First-principles data

We ran r²SCAN on CaAl₂O₄ [P6₃22, no. 182] and found that its magnetic moment is 0.00 μB/formula unit.
We ran r²SCAN on Ba4PaPu3O12 [C2/m] and found that its magnetic moment is 0.00 μB/formula unit.